Q: What does r²SCAN give for La4N2Se2S (space group No. 12)?
A: The vibrational entropy S_vib at T = 50 K is 38.7 J/(mol K), the vibrational entropy S_vib at T = 100 K is 113.4 J/(mol K), the vibrational entropy S_vib at T = 200 K is 225.9 J/(mol K), the vibrational entropy S_vib at T = 298 K is 304.2 J/(mol K), the vibrational entropy S_vib at T = 600 K is 452.7 J/(mol K) and the vibrational entropy S_vib at T = 1000 K is 565.2 J/(mol K).

Q: What does r²SCAN give for Sr4Hf3SnO12 (space group No. 2)?
A: The vibrational entropy S_vib at T = 50 K is 34 J/(mol K), the vibrational entropy S_vib at T = 100 K is 130 J/(mol K), the vibrational entropy S_vib at T = 200 K is 320 J/(mol K), the vibrational entropy S_vib at T = 298 K is 470 J/(mol K), the vibrational entropy S_vib at T = 600 K is 780 J/(mol K) and the vibrational entropy S_vib at T = 1000 K is 1026 J/(mol K).

Task: estimate the r²SCAN+U result for CoV5O12 (space group No. 1).
Answer: vibrational entropy S_vib at T = 50 K 25 J/(mol K), vibrational entropy S_vib at T = 100 K 92 J/(mol K), vibrational entropy S_vib at T = 200 K 236 J/(mol K), vibrational entropy S_vib at T = 298 K 355 J/(mol K), vibrational entropy S_vib at T = 600 K 617 J/(mol K) and vibrational entropy S_vib at T = 1000 K 832 J/(mol K)

Task: estimate the r²SCAN result for SrNiSi3 (space group No. 107).
Answer: vibrational entropy S_vib at T = 50 K 7.0 J/(mol K), vibrational entropy S_vib at T = 100 K 33.5 J/(mol K), vibrational entropy S_vib at T = 200 K 90.5 J/(mol K), vibrational entropy S_vib at T = 298 K 133.0 J/(mol K), vibrational entropy S_vib at T = 600 K 215.5 J/(mol K) and vibrational entropy S_vib at T = 1000 K 278.5 J/(mol K)

Task: estimate the r²SCAN result for InVO4 (space group No. 63).
Answer: vibrational entropy S_vib at T = 50 K 7.8 J/(mol K), vibrational entropy S_vib at T = 100 K 28.8 J/(mol K), vibrational entropy S_vib at T = 200 K 75.6 J/(mol K), vibrational entropy S_vib at T = 298 K 115.2 J/(mol K), vibrational entropy S_vib at T = 600 K 202.2 J/(mol K) and vibrational entropy S_vib at T = 1000 K 274.2 J/(mol K)

Q: What does r²SCAN+U give for LiLa2FeO6 (space group No. 148)?
A: The vibrational entropy S_vib at T = 50 K is 15 J/(mol K), the vibrational entropy S_vib at T = 100 K is 54 J/(mol K), the vibrational entropy S_vib at T = 200 K is 136 J/(mol K), the vibrational entropy S_vib at T = 298 K is 207 J/(mol K), the vibrational entropy S_vib at T = 600 K is 359 J/(mol K) and the vibrational entropy S_vib at T = 1000 K is 481 J/(mol K).

Q: What does r²SCAN+rVV10 give for Cu2HgSnTe3Se (space group Cm)?
A: The vibrational entropy S_vib at T = 50 K is 70.4 J/(mol K), the vibrational entropy S_vib at T = 100 K is 158.4 J/(mol K), the vibrational entropy S_vib at T = 200 K is 278.4 J/(mol K), the vibrational entropy S_vib at T = 298 K is 354.4 J/(mol K), the vibrational entropy S_vib at T = 600 K is 491.2 J/(mol K) and the vibrational entropy S_vib at T = 1000 K is 592.8 J/(mol K).

Q: What does r²SCAN+rVV10 give for Sr2Bi (space group No. 139)?
A: The vibrational entropy S_vib at T = 50 K is 31.8 J/(mol K), the vibrational entropy S_vib at T = 100 K is 72.0 J/(mol K), the vibrational entropy S_vib at T = 200 K is 120.6 J/(mol K), the vibrational entropy S_vib at T = 298 K is 149.7 J/(mol K), the vibrational entropy S_vib at T = 600 K is 201.6 J/(mol K) and the vibrational entropy S_vib at T = 1000 K is 239.7 J/(mol K).